Simulation summary

According to HSE06, Zn3FeSe3S (Pmm2, no. 25) has a unit cell volume (8 atoms) of 180.2 Å³. At the HSE06 level, intermetallic TaRhCo4 (F-43m, no. 216) shows a unit cell volume of 307.2 Å³ and a number of formula units Z of 4. At the LDA level, ordered Ge0.5Si0.5C (P-4m2, no. 115) shows a unit cell volume of 43.79 Å³, a number of atoms in the cell of 4 and a volume per atom of 10.95 Å³. At the r2SCAN+SOC level, intermetallic ZrTiCu (I4mm, no. 107) shows a unit cell volume of 103.3 Å³ and a number of formula units Z of 2. According to r2SCAN, CsKSeF6 (P312, no. 149) has a unit cell volume of 201.2 Å³ and a number of formula units Z of 1. According to PET-OMat-S (machine-learned potential), intermetallic ScTiPd6 (P4/mmm, no. 123) has a unit cell volume of 124.5 Å³, a number of formula units Z of 1 and a volume per atom of 15.57 Å³. At the PBEsol level, intermetallic In2Sn (P63/mmc, no. 194) shows a unit cell volume (Z = 2) of 156.5 Å³. According to LDA, rock-salt quicklime has a unit cell volume of 104.8 Å³ and a number of atoms in the cell of 8.